According to r²SCAN, Y3ZnGa3Sn2 (space group P-62m) has a density of states at the Fermi level with spin-orbit coupling of 0.37 per eV per atom.
At the r²SCAN level, HfTiMoCu (space group P4mm) shows a density of states at the Fermi level with spin-orbit coupling of 0.87 per eV per atom.
At the r²SCAN level, BaAu2Zn (space group Pnma) shows a density of states at the Fermi level with spin-orbit coupling of 0.45 per eV per atom.
At the r²SCAN level, Y3Co2Sn4 (space group C2/m) shows a density of states at the Fermi level with spin-orbit coupling of 0.46 per eV per atom.
According to r²SCAN, Ce2Pt2Cd (space group P4/mbm) has a density of states at the Fermi level with spin-orbit coupling of 1.24 per eV per atom.
At the r2SCAN+rVV10 level, Y3BiTe2 (space group Immm) shows a density of states at the Fermi level with spin-orbit coupling of 0.48 per eV per atom.
At the r2SCAN+rVV10 level, Co2VTe6 (space group C2/m) shows a density of states at the Fermi level with spin-orbit coupling of 0.39 per eV per atom.
According to r²SCAN, Na6InSn2 (space group R-3m) has a density of states at the Fermi level with spin-orbit coupling of 0.33 per eV per atom.
At the r²SCAN level, Sc2HfNi3 (space group Cmmm) shows a density of states at the Fermi level with spin-orbit coupling of 0.73 per eV per atom and an atomization energy per atom with SOC of 5.08 eV/atom.
At the r²SCAN level, TiMnSb (space group Pnma) shows a density of states at the Fermi level with spin-orbit coupling of 0.29 per eV per atom.
According to r²SCAN, Ta2CuP (space group P2_1/m) has a density of states at the Fermi level with spin-orbit coupling of 0.22 per eV per atom and an atomization energy per atom with SOC of 6.11 eV/atom.
According to r2SCAN+rVV10, PdTe2 (space group Cmc21) has a density of states at the Fermi level with spin-orbit coupling of 0.49 per eV per atom.
At the r2SCAN+rVV10 level, PtBi3Te (space group P21/m) shows a density of states at the Fermi level with spin-orbit coupling of 0.33 per eV per atom.
According to r²SCAN, Pd14CuBi (space group Amm2) has a density of states at the Fermi level with spin-orbit coupling of 1.21 per eV per atom.
According to r²SCAN, Rh6Zn5Sb (space group Immm) has a density of states at the Fermi level with spin-orbit coupling of 0.30 per eV per atom.
At the r2SCAN+rVV10 level, NaRe2O2Cl6 (space group Immm) shows a density of states at the Fermi level with spin-orbit coupling of 0.23 per eV per atom.